r²SCAN+rVV10 gives the Tm(0001) [P6<sub>3</sub>/mmc]/InGaAs<sub>2</sub>(100) [P-4m2] [zincblende (110)] interface a shortest distance across of 2.71 Å and an interface dipole of -0.711 eV.

PBEsol gives the (100) surface of SrRuP (P4/nmm) (4.0 Å film) a work function of 3.63 eV.

r²SCAN predicts that orthorhombic FeNiSi (Pnma) has a shear modulus of 85 GPa and a Young's modulus of 219 GPa.

rev-vdW-DF2 predicts that monoclinic Lu<sub>2</sub>ScAlO<sub>6</sub> (C2/m) has an electron effective mass of 0.57 m_e.

r²SCAN gives Y2RuPtAl4 (Amm2) a states at the Fermi level of 0.54 per eV per atom.

r²SCAN gives tetragonal ScMgCu<sub>4</sub>In<sub>2</sub> (P4/mmm) an electrons per atom (filled shells, In 5p) of 3.1 and a band centre from the Fermi level (filled shells, In 5p) of -3.14 eV.

TM gives rhombohedral La<sub>2</sub>CdPtO<sub>6</sub> (R-3) (-2.4% axial strain in the [1-100] direction) a calculated smallest direct gap of 1.894 eV.

r²SCAN+rVV10 shifted to the HSE06 gap predicts that trigonal RbNaTcBr<sub>6</sub> (P-31c) has a refractive index at long wavelengths of 1.90, an electronic permittivity of 3.61, a refractive index at 589 nm of 2.01, a birefringence at long wavelengths of 0.005, a birefringence at 589 nm of 0.010 and a Abbe number of 9.3.

r²SCAN+U predicts that monoclinic Ce<sub>3</sub>CCl<sub>5</sub> (C2/c) has a magnetic moment of 0.33 μB/atom.

r²SCAN+rVV10 predicts that monoclinic TlCrGeSe<sub>3</sub> (P2<sub>1</sub>/m) has an electron density of states mass of 1.2 m_e, an effective density of conduction states at 300 K of 3.4e+19 per cm³, a distance to the next conduction band of its spin of 0.00 eV, a distance to the conduction bottom of the other spin of 0.71 eV, a hole mass of 0.38 m_e and a hole density of states mass of 0.94 m_e.

r²SCAN+rVV10 predicts that amorphous In34Sn34Zn32 oxide (remark: a learned potential made the glass) has a harmonic heat capacity (500 K) of 0.456 J/(g K) and a harmonic heat capacity (600 K) of 0.469 J/(g K).

HSE06+SOC gives holes in AgCd2GaO4 (I-42m) a Seebeck coefficient at 300 K (doping 1e+18 per cm³) of 759 μV/K, a Seebeck coefficient at 300 K (doping 1e+19 per cm³) of 560 μV/K, a Seebeck coefficient at 300 K (doping 1e+20 per cm³) of 363 μV/K and a Seebeck coefficient at 300 K (doping 1e+21 per cm³) of 175 μV/K.